According to r²SCAN+rVV10, V3Ge(110)/LiZnN(110) has a smallest cross-interface atomic separation of 1.86 Å and an interface dipole potential of 0.47 eV.

At the r²SCAN level, triclinic Sr4Nb2O9 (P1, triclinic) shows a Nb 4d orbital occupancy per atom of 2.6, an occupied Nb 4d band centre relative to the VBM of -3.71 eV, an O 2p orbital occupancy per atom of 5.0 and an occupied O 2p band centre relative to the VBM of -2.29 eV.

At the r²SCAN+U level, triclinic Ni2Rh2O5 (P1, triclinic) shows a net magnetization of 0.09 T and an E(lowest non-FM order) − E(FM) of -76 meV per magnetic atom.

At the r²SCAN level, the (114) surface of Sr3Pt4In4 (Immm) shows a surface formation energy of 0.8 J/m^2.

At the r²SCAN level, tetragonal Au2Ag2Al (I4/mmm, tetragonal) (on the lattice of Pd2Ag2Al) shows a density of states within about 0.2 eV of the Fermi energy of 0.243 states/eV per atom, a Drude ħω_p (rms average over x, y and z) of 8.207 eV, a free-carrier plasma energy in the ab plane of 8.415 eV, a Drude ħω_p (c-axis component) of 7.774 eV, a directionally averaged resistivity–mean free path product of 9.834 10⁻¹⁶ Ω m² and a basal-plane ρλ of 9.044 10⁻¹⁶ Ω m².

At the r²SCAN+rVV10 level, Ru(0001) on SnO2(101) (rutile structure) shows an interlayer distance at the interface of 1.78 Å.

According to EAM (force field), orthorhombic Ta3Pt2 (Fmmm, orthorhombic) (remark: doubtful: it relaxed to a cell whose proportions differ from the given one's by over 8%) has a cell volume per atom of 17 Å3/atom.

According to r²SCAN, tetragonal LaNiCuIn2 (P4/nmm, tetragonal) has a Cu 3d orbital occupancy per atom of 9.7, a band center ε_3d − EF of occupied Cu states of -3.00 eV, an In 5s orbital occupancy per atom of 1.2, a band center ε_5s − EF of occupied In states of -5.69 eV, an In 5p orbital occupancy per atom of 2.3 and a band center ε_5p − EF of occupied In states of -2.27 eV.